{"formula": "inverse spinel MgGa2O4", "sg": "Imma", "case": "Si on Ga's site, site 4e at 0 0.25 0.63, in the growth that favours it most", "xc": "r2SCAN with HSE06 band edges", "formation energy (charge +1, Fermi level at VBM) [eV]": -2.95, "formation energy (charge 0, Fermi level at VBM) [eV]": 1.56}
{"formula": "tetragonal S1 Sr3 Te2", "sg": "I4/mmm, tetragonal", "case": "La substitutional on Sr, site 4e, (x, y, z) = (0, 0, 0.34), μ limit with the lowest defect E_form", "xc": "r2SCAN+rVV10 with HSE06 band edges", "remark": "further charges may be stable", "formation energy (charge +1, Fermi level at VBM) [eV]": -1.68, "formation energy (charge 0, Fermi level at VBM) [eV]": 0.80}
{"formula": "monoclinic Mg1 Se3 Zn2", "sg": "Cc, monoclinic", "case": "Zn-on-Se antisite, Wyck. 4a, frac. coords. 0.37 0.24 0.63, most defect-favoring growth limit", "xc": "r2SCAN with HSE06 band edges", "remark": "further charges may be stable", "formation energy (charge +2, Fermi level at VBM) [eV]": -0.16, "formation energy (charge +1, Fermi level at VBM) [eV]": 1.31, "formation energy (charge 0, Fermi level at VBM) [eV]": 2.93, "formation energy (charge -1, Fermi level at VBM) [eV]": 5.35, "formation energy (charge -2, Fermi level at VBM) [eV]": 8.30}
{"formula": "rhombohedral Al1 As1 Se1 Zn1", "sg": "R3m, rhombohedral", "case": "Mg substitutional on Al, growth conditions giving the lowest defect formation energy", "xc": "r2SCAN with HSE06 band edges", "formation energy (charge 0, Fermi level at VBM) [eV]": 1.86, "formation energy (charge -1, Fermi level at VBM) [eV]": 1.94}
{"formula": "delafossite AgInO2", "sg": "R-3m, rhombohedral", "case": "Ag self-interstitial, host decomposition products as atomic reservoirs", "xc": "r2SCAN with HSE06 band edges", "formation energy (charge 0, Fermi level at VBM) [eV]": 1.88}
{"formula": "Li2CN2", "sg": "I4/mmm", "case": "S on N's site, in the growth that favours it most", "xc": "r2SCAN with HSE06 band edges", "formation energy (charge +1, Fermi level at VBM) [eV]": 1.48, "formation energy (charge 0, Fermi level at VBM) [eV]": 4.27, "formation energy (charge -1, Fermi level at VBM) [eV]": 7.37}
{"formula": "CdP4", "sg": "P21/c", "case": "Se on P's site, site 4e at 0.26 0.21 0.75, in the growth that favours it most", "xc": "r2SCAN with HSE06 band edges", "remark": "further charges may be stable", "formation energy (charge +1, Fermi level at VBM) [eV]": 0.91, "formation energy (charge -1, Fermi level at VBM) [eV]": 2.32}
{"formula": "monoclinic Ag2 Ga2 S1 Se3", "sg": "C2, monoclinic", "case": "N substitutional on Se, 4c site at fractional coordinates (0.24, 0.24, 0.27), growth optimized for forming this defect", "xc": "r2SCAN with HSE06 band edges", "formation energy (charge 0, Fermi level at VBM) [eV]": 3.33, "formation energy (charge -1, Fermi level at VBM) [eV]": 3.35}
{"formula": "monoclinic Cu2 In2 S3 Te1", "sg": "C2, monoclinic", "case": "S vacancy, 4c site at fractional coordinates (0.25, 0.73, 0.73), growth optimized for forming this defect", "xc": "r2SCAN with HSE06 band edges", "formation energy (charge 0, Fermi level at VBM) [eV]": 1.01, "formation energy (charge -1, Fermi level at VBM) [eV]": 2.50, "formation energy (charge -2, Fermi level at VBM) [eV]": 4.02}
{"formula": "tetragonal Al2 As1 Sb1", "sg": "I-42d, tetragonal", "case": "Ho substitutional on Al, growth conditions giving the lowest defect formation energy", "xc": "r2SCAN+rVV10 with HSE06 band edges", "formation energy (charge +2, Fermi level at VBM) [eV]": 2.75, "formation energy (charge 0, Fermi level at VBM) [eV]": 2.04, "formation energy (charge -1, Fermi level at VBM) [eV]": 4.24}
{"formula": "trigonal Cd1 Mg1 Te2", "sg": "P3m1, trigonal", "case": "Mg vacancy, growth conditions giving the lowest defect formation energy", "xc": "r2SCAN+rVV10 with HSE06 band edges", "formation energy (charge +2, Fermi level at VBM) [eV]": 1.59, "formation energy (charge -1, Fermi level at VBM) [eV]": 2.50, "formation energy (charge -2, Fermi level at VBM) [eV]": 3.55}
{"formula": "monoclinic Rh1 S1 Sn1", "sg": "P2_1/c, monoclinic", "case": "S vacancy, growth conditions giving the lowest defect formation energy", "xc": "r2SCAN with HSE06 band edges", "remark": "further charges may be stable", "formation energy (charge +2, Fermi level at VBM) [eV]": 2.57, "formation energy (charge +1, Fermi level at VBM) [eV]": 2.25, "formation energy (charge 0, Fermi level at VBM) [eV]": 2.06, "formation energy (charge -2, Fermi level at VBM) [eV]": 2.90}
{"formula": "monoclinic Al1 Ga1 Te3", "sg": "Cc, monoclinic", "case": "Mg substitutional on Al, growth conditions giving the lowest defect formation energy", "xc": "r2SCAN+rVV10 with HSE06 band edges", "formation energy (charge 0, Fermi level at VBM) [eV]": 1.04, "formation energy (charge -1, Fermi level at VBM) [eV]": 1.09}
{"formula": "cubic spinel ZnIn2S4", "case": "S vacancy, growth conditions giving the lowest defect formation energy", "xc": "r2SCAN with HSE06 band edges", "remark": "further charges may be stable", "formation energy (charge +2, Fermi level at VBM) [eV]": -1.78, "formation energy (charge 0, Fermi level at VBM) [eV]": 1.86}
{"formula": "Sc3InS6", "sg": "R3", "case": "Mg on Sc's site, site 3a at 0 0 0, in the growth that favours it most", "xc": "r2SCAN with HSE06 band edges", "remark": "further charges may be stable", "formation energy (charge +3, Fermi level at VBM) [eV]": 0.10, "formation energy (charge +1, Fermi level at VBM) [eV]": 1.22, "formation energy (charge -1, Fermi level at VBM) [eV]": 1.44}
{"formula": "monoclinic Bi2 O6 Pd1 Zr1", "sg": "C2, monoclinic", "case": "Pd-on-Bi antisite, growth conditions giving the lowest defect formation energy", "xc": "r2SCAN with HSE06 band edges", "formation energy (charge +1, Fermi level at VBM) [eV]": 2.82, "formation energy (charge -1, Fermi level at VBM) [eV]": 2.64, "formation energy (charge -2, Fermi level at VBM) [eV]": 3.65, "formation energy (charge -3, Fermi level at VBM) [eV]": 5.74}
{"formula": "Mg2Al2S5", "sg": "P-3m1", "case": "Al on Mg's site, in the growth that favours it most", "xc": "r2SCAN+rVV10 with HSE06 band edges", "formation energy (charge +1, Fermi level at VBM) [eV]": -2.04}
{"formula": "rhombohedral F1 N1 Th1", "sg": "R-3m, rhombohedral", "case": "Th self-interstitial, growth conditions giving the lowest defect formation energy", "xc": "r2SCAN with HSE06 band edges", "remark": "further charges may be stable", "formation energy (charge +4, Fermi level at VBM) [eV]": -1.27, "formation energy (charge +3, Fermi level at VBM) [eV]": 0.17, "formation energy (charge +2, Fermi level at VBM) [eV]": 1.64, "formation energy (charge +1, Fermi level at VBM) [eV]": 3.87, "formation energy (charge 0, Fermi level at VBM) [eV]": 6.29}
{"formula": "trigonal Ca1 O6 Te1 Ti1", "sg": "P312, trigonal", "case": "O vacancy, growth conditions giving the lowest defect formation energy", "xc": "r2SCAN with HSE06 band edges", "remark": "further charges may be stable", "formation energy (charge +2, Fermi level at VBM) [eV]": -2.62, "formation energy (charge +1, Fermi level at VBM) [eV]": -0.32, "formation energy (charge 0, Fermi level at VBM) [eV]": 1.77}
{"formula": "trigonal Ca1 O3 Sr2", "sg": "P-3m1, trigonal", "case": "Cl substitutional on O, 2d position, fractional coordinates 1/3, 2/3, 0.85, growth conditions that best promote this defect", "xc": "r2SCAN with HSE06 band edges", "formation energy (charge +1, Fermi level at VBM) [eV]": -2.44, "formation energy (charge 0, Fermi level at VBM) [eV]": 2.41}
{"formula": "YPS4", "sg": "I41/acd", "case": "Ca on Y's site, site 8a at 0 0.25 0.38, in the growth that favours it most", "xc": "r2SCAN with HSE06 band edges", "formation energy (charge +1, Fermi level at VBM) [eV]": 0.81, "formation energy (charge 0, Fermi level at VBM) [eV]": 0.92, "formation energy (charge -1, Fermi level at VBM) [eV]": 1.54}
{"formula": "half-Heusler TbPtSb", "case": "As substitutional on Sb, growth conditions giving the lowest defect formation energy", "xc": "r2SCAN with HSE06 band edges", "formation energy (charge 0, Fermi level at VBM) [eV]": 0.43}
{"formula": "cubic Ga1 In3 O6", "sg": "Ia-3, cubic", "case": "N substitutional on O, growth conditions giving the lowest defect formation energy", "xc": "r2SCAN with HSE06 band edges", "formation energy (charge +3, Fermi level at VBM) [eV]": -0.96, "formation energy (charge +2, Fermi level at VBM) [eV]": 0.17, "formation energy (charge 0, Fermi level at VBM) [eV]": 2.85, "formation energy (charge -1, Fermi level at VBM) [eV]": 4.87}
{"formula": "kiddcreekite (Cu6SnWS8)", "case": "F substitutional on S, site 16e, (x, y, z) = (0.38, 0.38, 0.38), μ limit with the lowest defect E_form", "xc": "r2SCAN with HSE06 band edges", "formation energy (charge +1, Fermi level at VBM) [eV]": 0.32, "formation energy (charge 0, Fermi level at VBM) [eV]": 1.60, "formation energy (charge -1, Fermi level at VBM) [eV]": 2.59}
{"formula": "monoclinic Al4 Ge1 O8", "sg": "C2/m, monoclinic", "case": "O vacancy, 4i site, fractional coordinates 0.36, 0, 0.54, growth regime where this defect forms most readily", "xc": "r2SCAN with HSE06 band edges", "remark": "further charges may be stable", "formation energy (charge +2, Fermi level at VBM) [eV]": -3.36, "formation energy (charge +1, Fermi level at VBM) [eV]": 0.77, "formation energy (charge 0, Fermi level at VBM) [eV]": 4.49}
{"formula": "cristobalite-type BAsO4", "sg": "I-4", "case": "C on O's site, in the growth that favours it most", "xc": "r2SCAN with HSE06 band edges", "remark": "further charges may be stable", "formation energy (charge -2, Fermi level at VBM) [eV]": 15.99}
{"formula": "tetragonal As4 Cd1 Mg1 Si2", "sg": "I-4, tetragonal", "case": "Mg-on-Cd antisite, growth conditions giving the lowest defect formation energy", "xc": "r2SCAN with HSE06 band edges", "formation energy (charge 0, Fermi level at VBM) [eV]": -0.03}
{"formula": "orthorhombic Ba1 Ga4 O7", "sg": "Pmn2_1, orthorhombic", "case": "Si substitutional on Ga, 4b site (0.12, 0.68, 0.5), under growth conditions most favorable to the defect", "xc": "r2SCAN with HSE06 band edges", "formation energy (charge +1, Fermi level at VBM) [eV]": -3.59, "formation energy (charge 0, Fermi level at VBM) [eV]": 0.96, "formation energy (charge -1, Fermi level at VBM) [eV]": 5.97}
{"formula": "orthorhombic As2O5", "case": "Li at an interstitial site, host decomposition products as atomic reservoirs", "xc": "r2SCAN with HSE06 band edges", "remark": "further charges may be stable", "formation energy (charge +1, Fermi level at VBM) [eV]": -2.24}
{"formula": "ScTaO4", "sg": "Pnc2", "case": "Ti on Ta's site, in the growth that favours it most", "xc": "r2SCAN with HSE06 band edges", "formation energy (charge +1, Fermi level at VBM) [eV]": 0.95, "formation energy (charge 0, Fermi level at VBM) [eV]": 1.69, "formation energy (charge -1, Fermi level at VBM) [eV]": 2.77, "formation energy (charge -2, Fermi level at VBM) [eV]": 7.46}
{"formula": "triclinic Ga3 In1 O6", "sg": "P-1, triclinic", "case": "Sn substitutional on In, growth conditions giving the lowest defect formation energy", "xc": "r2SCAN with HSE06 band edges", "remark": "further charges may be stable", "formation energy (charge +1, Fermi level at VBM) [eV]": -3.16, "formation energy (charge 0, Fermi level at VBM) [eV]": 0.57}
{"formula": "monoclinic As3 Sr2 Zn2", "sg": "C2/m, monoclinic", "case": "As vacancy, 4i site, fractional coordinates 0.43, 0, 0.38, growth regime where this defect forms most readily", "xc": "r2SCAN with HSE06 band edges", "formation energy (charge +1, Fermi level at VBM) [eV]": 0.92, "formation energy (charge 0, Fermi level at VBM) [eV]": 1.40, "formation energy (charge -1, Fermi level at VBM) [eV]": 1.93}